hexagonal AuBiC2Zr4 (P-6m2); r2SCAN meta-GGA; main component V_zz of the EFG tensor at Bi: -59.7 ×10²¹ V/m²; asymmetry parameter of the electric field gradient at Bi: 0.00; magnitude of the Bi quadrupole coupling constant: 609 MHz; highest nuclear quadrupole resonance frequency of bismuth: 102 MHz
rhombohedral B4CeMo3O12 (R32); r2SCAN+U; main component V_zz of the EFG tensor at Mo: -2.10 ×10²¹ V/m²; asymmetry parameter of the electric field gradient at Mo: 0.26; magnitude of the Mo quadrupole coupling constant: 1.12 MHz; highest nuclear quadrupole resonance frequency of molybdenum: 0.331 MHz
cubic Ba4Cu12Rb6Se13 (Im-3); r2SCAN+rVV10; main component V_zz of the EFG tensor at Rb: 2.52 ×10²¹ V/m²; asymmetry parameter of the electric field gradient at Rb: 0.42; magnitude of the Rb quadrupole coupling constant: 8.13 MHz; highest nuclear quadrupole resonance frequency of rubidium: 4.18 MHz; main component V_zz of the EFG tensor at Ba: -7.26 ×10²¹ V/m²; asymmetry parameter of the electric field gradient at Ba: 0.00
monoclinic NbS6V2 (C2/m); r2SCAN+rVV10; main component V_zz of the EFG tensor at Nb: -6.51 ×10²¹ V/m²; asymmetry parameter of the electric field gradient at Nb: 0.24; magnitude of the Nb quadrupole coupling constant: 50.4 MHz; highest nuclear quadrupole resonance frequency of niobium: 8.36 MHz; main component V_zz of the EFG tensor at V: -3.67 ×10²¹ V/m²; asymmetry parameter of the electric field gradient at V: 0.26
orthorhombic C10H6O4N4 (Fmmm); r2SCAN+rVV10; main component V_zz of the EFG tensor at O: -11.6 ×10²¹ V/m²; asymmetry parameter of the electric field gradient at O: 0.93; magnitude of the O quadrupole coupling constant: 7.20 MHz; highest nuclear quadrupole resonance frequency of oxygen: 1.93 MHz; main component V_zz of the EFG tensor at N: 8.83 ×10²¹ V/m²; asymmetry parameter of the electric field gradient at N: 0.86
monoclinic NbS4SrTl (P21/m); r2SCAN+rVV10; main component V_zz of the EFG tensor at Nb: -4.00 ×10²¹ V/m²; asymmetry parameter of the electric field gradient at Nb: 0.58; magnitude of the Nb quadrupole coupling constant: 30.9 MHz; highest nuclear quadrupole resonance frequency of niobium: 5.01 MHz
cubic Br6LiLuRb2 (Fm-3m); r2SCAN+rVV10; main component V_zz of the EFG tensor at Rb: 0.00 ×10²¹ V/m²; main component V_zz of the EFG tensor at Li: 0.00 ×10²¹ V/m²; main component V_zz of the EFG tensor at Lu: 0.00 ×10²¹ V/m²; main component V_zz of the EFG tensor at Br: 10.6 ×10²¹ V/m²; asymmetry parameter of the electric field gradient at Br: 0.00; magnitude of the Br quadrupole coupling constant: 79.4 MHz
monoclinic F6Li5Na (C2/m); r2SCAN meta-GGA; main component V_zz of the EFG tensor at Na: 0.21 ×10²¹ V/m²; asymmetry parameter of the electric field gradient at Na: 0.97; magnitude of the Na quadrupole coupling constant: 0.517 MHz; highest nuclear quadrupole resonance frequency of sodium: 0.296 MHz